1. AuLaPtZn (#160): revTPSS unit cell volume (hexagonal axes, Z = 3) 248.8 Å³, volume per atom 20.73 Å³
2. Ti2PtN (R-3m): r2SCAN+SOC unit cell volume (hexagonal axes) 151.8 Å³, number of formula units Z 3, volume per atom 12.65 Å³
3. CGaTi6 (#148): PBEsol unit cell volume (hexagonal axes, 24 atoms) 362.4 Å³
4. C2InNb4S (#187): r2SCAN-L unit cell volume (8 atoms) 119.2 Å³
5. MnVO3 (P21/c): PBE+U unit cell volume (Z = 4) 209.4 Å³
6. Mg5O6Zn (#187): rigid-ion Morse (force field) unit cell volume 134.5 Å³, number of atoms in the cell 12
7. CoCu (#164): r²SCAN unit cell volume (6 atoms) 66.60 Å³
8. C18H10Cl2 (#2): r2SCAN+D3(BJ)-ATM unit cell volume 624.1 Å³, number of formula units Z 2, volume per atom 10.40 Å³
9. Ba4Bi2MgN2Sr (#65): PBEsol unit cell volume 590.6 Å³, number of atoms in the cell 20, volume per atom 29.53 Å³
10. Co6Fe4NiPd5 (#2): EAM (force field) unit cell volume (Z = 1) 200.0 Å³
11. Al5Mg2 (#15): r²SCAN unit cell volume (Z = 4) 491.7 Å³, volume per atom 17.56 Å³
12. CaN2Zr (#74): HSE03+SOC unit cell volume 416.6 Å³, number of formula units Z 8
13. BO4P (#1): PET-MAD-S 1.6 (machine-learned potential) unit cell volume 179.7 Å³, number of formula units Z 3
14. ordered In0.5Al0.5F2 (#9): r²SCAN unit cell volume 327.1 Å³, number of atoms in the cell 24, volume per atom 13.63 Å³
15. Na2Pd3 (#71): PBEsol unit cell volume (10 atoms) 200.7 Å³, volume per atom 20.07 Å³
16. SrRh2P2 (I4/mmm): MS2 unit cell volume 183.0 Å³, number of formula units Z 2
17. ScTe4Ti2 (#12): r2SCAN+rVV10 unit cell volume 366.7 Å³, number of formula units Z 2
18. Ni8Zn3Ga3Sn10 (R3m): OFR2 unit cell volume (hexagonal axes) 1261 Å³, number of formula units Z 3, volume per atom 17.52 Å³
19. AgAlSe4Si (#82): PBEsol unit cell volume 332.0 Å³, number of atoms in the cell 14
20. BeNaSb (#187): r²SCAN unit cell volume 71.31 Å³, number of formula units Z 1
21. CdCl2 (#166): rVV10 unit cell volume (hexagonal axes, Z = 3) 227.0 Å³, volume per atom 25.22 Å³
22. NbPt2Al3 (Pmc21): PET-OMat-S (machine-learned potential) unit cell volume (Z = 2) 188.6 Å³
23. Br2Cs3F (#164): SevenNet-0 (machine-learned potential) unit cell volume (Z = 1) 251.8 Å³
24. FeGaNb (#74): r²SCAN unit cell volume 172.9 Å³, number of formula units Z 4, volume per atom 14.41 Å³